Crystal, Symmetry, Method, Remark, Result
Rb₂SrCl₆, C2/m, r2SCAN+rVV10, -, volume of the unit cell (Z = 2) 560.7 Å³
KGaF4, Pnma, r2SCAN meta-GGA, -, unit-cell volume (Z = 8) 694.6 Å³
SrSi₈, P-3m1, r2SCAN meta-GGA, -, cell volume (9 atoms) 192.5 Å³
NaSiB₅, P4mm, r2SCAN+rVV10, -, unit-cell volume 84.70 Å³; number of formula units Z 1; volume per atom 12.10 Å³
AcFeO₆Br, P312, DFT (PBEsol), doubtful, unit cell volume 119.7 Å³; number of atoms in the cell 9
Nb₂NiSeS₄, Cmcm, r2SCAN+rVV10, -, unit-cell volume (Z = 4) 642.9 Å³
HfO2, P42/nmc, DFT (PBE), -, volume of the unit cell 67.96 Å³; number of formula units Z 2
PdBeSi₃, P-4m2, r2SCAN meta-GGA, -, cell volume V (5 atoms) 82.45 Å³
Cs₂NiF₅, P4/mmm, r2SCAN meta-GGA, -, unit cell volume (Z = 1) 166.8 Å³
Zn₂STe, P-4m2, Stillinger-Weber (force field), -, volume of the conventional unit cell (4 atoms) 96.91 Å³
SrHOCl, C2/m, optB88-vdW, -, unit cell volume (16 atoms) 297.1 Å³
Pb₃CdTe₃S, Pmmm, SevenNet-l3i5 (machine-learned potential), -, cell volume 253.0 Å³; number of formula units Z 1; volume per atom 31.62 Å³
PbSnSeTe, R3m, PET-MAD-S 1.6 (machine-learned potential), -, "unit-cell volume (hexagonal axes, 12 atoms) 375.4 Å³; volume per atom 31.28 Å³"
ScZn₂SbO₆, R3, DFT (PBEsol), -, volume of the unit cell (hexagonal axes) 331.9 Å³; number of formula units Z 3
Ca₂NiCoN₂, P4₂/mnm, r2SCAN meta-GGA, -, unit-cell volume (12 atoms) 176.4 Å³
Ta₂TiMoP₄, P3m1, PET-MAD-S 1.6 (machine-learned potential), -, cell volume (8 atoms) 121.6 Å³
Hf₂SnSiO₈, I-4m2, DFT (PBE), -, unit cell volume 290.7 Å³; number of formula units Z 2
YSc4Ga2N7, Cm, r2SCAN meta-GGA, -, unit cell volume (28 atoms) 326.5 Å³
ZrSPo, Pnma, r2SCAN+D3(BJ), -, volume of the conventional unit cell 340.3 Å³; number of formula units Z 4
TiVO4, I41md, r2SCAN meta-GGA, -, unit cell volume 243.1 Å³; number of atoms in the cell 24
Zr4Ta4Al3Ga, Amm2, PET-OMAD-S (machine-learned potential), -, conventional cell volume (24 atoms) 455.4 Å³
Rh₂TiSn, P4/mmm, r2SCAN meta-GGA, -, unit cell volume 62.92 Å³; number of formula units Z 1; volume per atom 15.73 Å³
metacinnabar (HgS), -, N12-SX, -, unit cell volume 207.4 Å³; number of atoms in the cell 8
Al4Se3S, P3m1, PET-OMAD-S+D3(BJ) (machine-learned potential), -, conventional cell volume 181.0 Å³; number of atoms in the cell 8; volume per atom 22.63 Å³